DFT results

At the r2SCAN+rVV10 level, orthorhombic HfO8Ti3 [C222, no. 21] shows a volume of the unit cell of 287.3 Å³ and a number of formula units Z of 2.
According to HSEsol, trigonal C2TaZr [P-3m1, no. 164] has a volume of the unit cell (12 atoms) of 140.4 Å³.
According to r²SCAN, orthorhombic Bi2MoO6 [Cmce, no. 64] has a volume of the unit cell (Z = 4) of 481.3 Å³ and a volume per atom of 13.37 Å³.
At the r²SCAN level, hexagonal BaPt3Si2 [P6/mmm, no. 191] shows a volume of the unit cell of 111.6 Å³ and a number of atoms in the cell of 6.
According to r2SCAN+rVV10, Li2CdSnTe4 [I-42m] has a volume of the unit cell of 516.6 Å³ and a number of atoms in the cell of 16.
According to r²SCAN, MgIn2GeN4 [Pc] has a volume of the unit cell (16 atoms) of 216.6 Å³.
According to r2SCAN+rVV10, triclinic Cl13Fe4 [P-1, no. 2] has a volume of the unit cell (17 atoms) of 418.2 Å³ and a volume per atom of 24.60 Å³.
According to HSE, trigonal ordered Ga0.25Al0.75As0.25P0.75 [P3m1, no. 156] has a volume of the unit cell (8 atoms) of 168.7 Å³ and a volume per atom of 21.09 Å³.